DFT results

* Y$_{3}$TaCo$_{8}$ [R3m, no. 160]: PBEsol+DMFT electronic specific heat coefficient C$_{el}$/T 54.98 mJ/(mol K²)
* YMg$_{2}$Pt$_{3}$ [P4/mmm, no. 123]: DFT (r2SCAN) E$_{hull}$ 69 meV atom⁻¹, cohesive energy E$_{c}$ 5.09 eV atom⁻¹, density of states at the Fermi level 0.28 per eV per atom, bare electronic specific heat coefficient γ 3.90 mJ/(mol K²), crystal density 11.39 g/cm³, E$_{form}$ (SOC) -0.950 eV atom⁻¹
* ZrPd6Sn [P4/mmm]: DFT (r2SCAN) E$_{hull}$ 0.0 meV atom⁻¹, cohesive energy E$_{c}$ 4.87 eV atom⁻¹, density of states at the Fermi level 0.21 per eV per atom, bare electronic specific heat coefficient γ 3.92 mJ/(mol K²), crystal density 11 g/cm³, E$_{form}$ (SOC) -0.674 eV atom⁻¹
* CaSc2Ga6 [P6/mmm]: DFT (r2SCAN) E$_{hull}$ 59 meV atom⁻¹, cohesive energy E$_{c}$ 3.58 eV atom⁻¹, density of states at the Fermi level 0.40 per eV per atom, bare electronic specific heat coefficient γ 8.55 mJ/(mol K²), crystal density 5.41 g/cm³
* karrooite (MgTi2O5) [Cmcm]: r2SCAN, quasi-harmonic to first order, at constant pressure, with the electrons' part, if any r2SCAN-calculated heat capacity Cp at room temperature 148.0 J/(mol K) [experimental value: heat capacity 147 J/(mol K) (298.15 K)]
* MnNi$_{2}$Al$_{4}$ [R-3m, no. 166]: PBEsol+DMFT electronic specific heat coefficient C$_{el}$/T 58.954 mJ/(mol K²)
* Li4Mn2Ti3V3O16 [P1]: a learned potential, harmonic, at constant volume, without any electrons' part, on a structure that the potential relaxed and DFT didn't harmonic heat capacity at 298 K by a learned potential 507 J/(mol K)
* V$_{5}$FeRu$_{2}$ [Cmmm, no. 65]: PBEsol+DMFT electronic specific heat coefficient C$_{el}$/T 21.488 mJ/(mol K²)
* Cu2NdSi2 [I4/mmm]: DFT (r2SCAN) E$_{hull}$ 0.0 meV atom⁻¹, density of states at the Fermi level 0.24 per eV per atom, bare electronic specific heat coefficient γ 2.80 mJ/(mol K²), crystal density 6.65 g/cm³
* HfTi2Ga2 [P4/mbm]: DFT (r2SCAN) E$_{hull}$ 63 meV atom⁻¹, cohesive energy E$_{c}$ 4.76 eV atom⁻¹, density of states at the Fermi level 0.75 per eV per atom, bare electronic specific heat coefficient γ 8.80 mJ/(mol K²), crystal density 7.98 g/cm³, E$_{form}$ (SOC) -0.482 eV atom⁻¹
* rock-salt SnP: DFT (r2SCAN) directionally averaged linear coefficient of thermal expansion (CTE) at room temperature 16.74 ×10⁻⁶ K⁻¹, Grüneisen constant γ at room temperature 2.201, molar heat capacity at constant pressure and 300 K 49.48 J/(mol K), standard entropy at 298.15 K 71.48 J/(mol K)
* LiLaPt$_{2}$Ge$_{2}$ [P-3m1, no. 164]: DFT (r2SCAN) E$_{hull}$ 5 meV atom⁻¹, cohesive energy E$_{c}$ 5.06 eV atom⁻¹, density of states at the Fermi level 0.36 per eV per atom, bare electronic specific heat coefficient γ 5.04 mJ/(mol K²), crystal density 10.15 g/cm³, E$_{form}$ (SOC) -0.932 eV atom⁻¹